Computed values

## orthorhombic IrV, +2.4% uniaxial strain along [010]
HSE06 results
DOS near E_F (about ±0.2 eV): 0.156 states/eV per atom
average Fermi velocity: 5.160 10⁵ m/s
strain energy per atom: 9.004 meV/atom
uniaxial stress (tension positive): 8.758 GPa

## BiYO₂F₂ in P4̄m2
r2SCAN results
O-site V_zz: -2.38 ×10²¹ V/m²
O-site field-gradient asymmetry parameter: 0.87
magnitude of the O quadrupole coupling constant: 1.48 MHz
highest O NQR frequency: 0.398 MHz
F-site V_zz: -0.59 ×10²¹ V/m²
F-site field-gradient asymmetry parameter: 0.64

## FrZnGaF₆ (francium zinc gallium fluoride) in Imma
r2SCAN results
formation energy relative to the convex hull: 0.0 meV/atom
density: 5.64 g/cm³
SOC-corrected formation energy: -2.897 eV atom⁻¹

## Sc-Mg-Zr-Tc compound Sc₃MgZr₄Tc₁₆ in P3m1, spin-orbit: if heavy
r2SCAN with the coupling to phonons results
Sommerfeld constant from r2SCAN with any spin-orbit coupling correction included: 143.97 mJ/(mol K²)

## MnBaTeO₆ in P312
r2SCAN+U results
number of electrons in occupied 5p states per Te atom: 1.2
tellurium 5p band centre (filled states only, valence band top at zero): -4.89 eV
number of electrons in occupied 2p states per O atom: 5.0
oxygen 2p band centre (filled states only, valence band top at zero): -2.08 eV

## TaMo₄Se₁₀ (tantalum molybdenum selenide) in P1, substitutional W impurity at the Mo site (site 3 of 4), 1 in 8
LDA results
DOS near E_F (about ±0.4 eV): 0.373 states/eV per atom

## Rh-Pt compound Rh₇Pt in Fm3̄m, substitutional Cu impurity at the Pt site, 1 in 4
HSE06 results
DOS near E_F (about ±0.4 eV): 0.919 states/eV per atom

## Ca₄ScTe₅ (calcium scandium telluride) in I4/mmm
r2SCAN+rVV10 results
mean atomic volume: 30.3 Å³ per atom

## Zr-Ir compound ZrIr₅ in Cmmm
r2SCAN results
interband contribution to ε_2 at 3 eV: 21
interband contribution to ε_2 at 5 eV: 11

## NaTi₅Se₈ (sodium titanium selenide) in C2/m
r2SCAN results
orbital-resolved DOS at E_F for Ti 3d (eV⁻¹ per Ti atom): 0.77
orbital-resolved DOS at E_F for Se 4p (eV⁻¹ per Se atom): 0.057

## NaHAt in P1̄
r2SCAN+rVV10 results
Na-site V_zz: 0.16 ×10²¹ V/m²
Na-site field-gradient asymmetry parameter: 0.52
magnitude of the Na quadrupole coupling constant: 0.402 MHz
highest Na NQR frequency: 0.210 MHz
H-site V_zz: 3.18 ×10²¹ V/m²
H-site field-gradient asymmetry parameter: 0.00

## ordered Ga₀.₂₅Al₀.₇₅N in Pmn2₁, substitutional Si impurity at the Ga site
HSE06 results
transition level ε(1+/0) measured from the VBM: 4.91 eV
transition level ε(1+/0) measured down from the CBM: 0.06 eV

## Al₂NiIr₂MnHf₂ in P4̄m2
r2SCAN results
enthalpy of formation: -0.77 eV atom⁻¹

## Mn-Fe-Co compound Mn₅FeCo₆ in Cmmm
r2SCAN results
average vacancy-set energy: 2.28 eV

## Ca₂Rh₃PdAs₄ (calcium rhodium palladium arsenide) in P4̄m2
r2SCAN results
interband contribution to ε_2 at 0.5 eV: 66
interband contribution to ε_2 at 0.75 eV: 44
interband contribution to ε_2 at 1 eV: 25
interband contribution to ε_2 at 1.25 eV: 29
interband contribution to ε_2 at 1.5 eV: 18
interband contribution to ε_2 at 2 eV: 8.4

## BaPtH₄ (barium platinum hydride) in Immm
r2SCAN results
electron density-of-states effective mass: 0.60 m_e
effective DOS N_c (T = 300 K): 1.2e+19 cm^-3
energy of the next conduction band above the lowest one: 2.55 eV
hole eff. mass: 0.82 m_e
m_dh*: 0.87 m_e
effective density of states at the valence band edge at room temperature: 2e+19 cm^-3